Computed values

When Sr2RhIr3Sn4 [P-4m2] is calculated with r²SCAN, the elastic constant C11 is 145 GPa, the elastic constant C12 is 87.1 GPa, the elastic constant C13 is 98.2 GPa, the elastic constant C33 is 154 GPa, the elastic constant C44 is 34.7 GPa and the elastic constant C66 is 38.9 GPa. When MgAl2Te4 [I-42m] is calculated with r2SCAN+rVV10, the elastic constant C11 is 52.1 GPa, the elastic constant C12 is 37.6 GPa, the elastic constant C13 is 22.1 GPa, the elastic constant C33 is 43.0 GPa, the elastic constant C44 is 19.5 GPa and the elastic constant C66 is 33.8 GPa. We ran r²SCAN on SrVO2(PO4) [P2_1/c] and found that its elastic constant C11 is 88.4 GPa, its elastic constant C12 is 57.1 GPa, its elastic constant C13 is 64.0 GPa, its elastic constant C22 is 180 GPa, its elastic constant C23 is 66.8 GPa and its elastic constant C33 is 154 GPa. We ran r2SCAN+rVV10 on C24H14O4 [P-1] and found that its elastic constant C45 is 2.3 GPa, its elastic constant C46 is -0.7 GPa and its elastic constant C56 is -0.5 GPa. We ran r²SCAN on Fe3CoGa [Cm] and found that its elastic constant C11 is 336 GPa, its elastic constant C12 is 95.1 GPa, its elastic constant C13 is 76.1 GPa, its elastic constant C22 is 303 GPa, its elastic constant C23 is 95.8 GPa and its elastic constant C33 is 309 GPa. When SrMgAgAl2 [Imm2] is calculated with r²SCAN, the elastic constant C44 is 33.1 GPa, the elastic constant C55 is 31.1 GPa and the elastic constant C66 is 27.4 GPa. When C6H5BrN2 [P21/c] is calculated with r2SCAN+rVV10, the elastic constant C44 is 10.0 GPa, the elastic constant C55 is 6.5 GPa, the elastic constant C66 is 1.1 GPa, the elastic constant C15 is -0.5 GPa, the elastic constant C25 is 1.3 GPa and the elastic constant C35 is 9.8 GPa. When YZn2P2 [P-3m1] is calculated with r²SCAN, the elastic constant C11 is 138 GPa, the elastic constant C12 is 57.6 GPa, the elastic constant C13 is 69.4 GPa, the elastic constant C33 is 147 GPa, the elastic constant C44 is 50.0 GPa and the elastic constant C14 is 13.6 GPa.